Simulation summary

With DFT-HSE06, we obtain for Mn2Se4Si (Cmmm) a volume of the conventional unit cell of 306.7 Å³ and a number of formula units Z of 2.

With r2SCAN+SOC, we obtain for AlV3Zr2 (R-3m) a volume of the conventional unit cell (hexagonal axes, 18 atoms) of 303.8 Å³.

Calculations on Mg2Hg5S5Se2 (Cm) with PET-OMat-S (machine-learned potential) yield a volume of the conventional unit cell of 750.3 Å³ and a number of formula units Z of 2.

Calculations on Ag2BiIn5Ni2 (P3m1) with DFT-PBEsol yield a volume of the conventional unit cell of 206.2 Å³ and a number of atoms in the cell of 10.

Calculations on Cu7Pt4Rh (P-3m1) with DFT-r2SCAN yield a volume of the conventional unit cell of 158.4 Å³ and a number of formula units Z of 1.

Calculations on AsCl2PTe2 (Cm) with rVV10 yield a volume of the conventional unit cell (Z = 4) of 639.6 Å³ and a volume per atom of 26.65 Å³.

Calculations on Mg7Pb (P-6m2) with DFT-r2SCAN yield a volume of the conventional unit cell (8 atoms) of 184.3 Å³ and a volume per atom of 23.03 Å³.

With MACE-MPA-0 (machine-learned potential), we obtain for Co3Mn3Ni4 (P3m1) a volume of the conventional unit cell of 109.0 Å³ and a number of formula units Z of 1.